Calculated properties

When Ge2Ho3Ni6 in Im-3m (compare: mixture) is calculated with RPBE (remark: 4f levels left out), the Eg (RPBE) is 0.00 eV.